First-principles data

| formula | space group | system | theory | remark | result |
|---|---|---|---|---|---|
| Au₂Pd₂Ba₃Ge₄ | Immm | - | r2SCAN | - | mean Bader basin volume V_Bader of Ba 26.3 Å3; mean Bader basin volume V_Bader of Pd 21.3 Å3; mean Bader basin volume V_Bader of Au 30.2 Å3; mean Bader basin volume V_Bader of Ge 22.8 Å3 |
| C4H14ClErO9 | C2/c | - | r²SCAN+rVV10 | - | K0 34 GPa |
| C₃₈H₃₂F₂N₂Si₂ | P-1 | - | r²SCAN + spin-orbit coupling | - | spin splitting ΔEVB 0.00 meV; k-linear spin-splitting coefficient of the valence band 0.00 eV Å; magnitude of the conduction-band spin splitting 0.00 meV; conduction band spin splitting parameter αc 0.00 eV Å |
| 1T-ZrSe2 | P-3m1 | at 600 K | r²SCAN+rVV10 | - | median phonon group velocity (heat-carrying modes, minimum-κ direction) 1.6 km/s; median lifetime of the phonons responsible for heat conduction along the hardest heat-flow direction 21 ps |
| Mn₂Rb₇I₁₁ | P1 | - | r²SCAN+U+rVV10 | - | K0 11 GPa |
| W₃Pd/amorphous ZrO₂ interface | - | - | r²SCAN with HSE06 band edges | a learned potential made the glass; doubtful | p-type Schottky barrier height 3.796 eV |
| CuCaF₅ | C2/c | - | r2SCAN | - | phonon cutoff frequency 647 1/cm; highest LO phonon frequency at Γ 647 1/cm; mean vibrational frequency 278 1/cm; equivalent Debye temperature for the first phonon frequency moment 533 K; widest phononic band gap 30 1/cm; phonon zero-point energy EZP 51.7 meV/atom |
| hafnium yttrium titanium oxide glass (Hf₀.₈₁Y₀.₁₂Ti₀.₀₇O₁.₉₄) | - | - | r²SCAN+rVV10 | a learned potential made the glass | mass per unit volume 8.620 g/cm³; Young's modulus (Y) 136.171 GPa; average coordination number of the cations 6.330; average nearest-neighbor bond length 2.116 Å; formation energy -3.714 eV/atom |